Simulation summary

Compound, Space group, System, Method, Remark, Result
Ir2Mg3Ca4, C2/m, -, r2SCAN, -, cell volume per atom 26 Å³ per atom
Ir(111)/tetragonal zirconia-type HfO2(101) interface, -, -, r²SCAN+rVV10, -, metal–substrate distance 2.06 Å
HfRhGa, P-62m, dilute Mo solute, r2SCAN, it replaces Rh, heat of solution ΔH_sol at the solubility limit 0.86 eV; ΔV on adding the solute 2.9 Å³ per solute atom
Pt3Ir on amorphous Al2O3, -, -, r2SCAN, a learned potential made the glass; this method failed a lab check: effective work function on HfO₂, "Φm,eff 5.335 eV"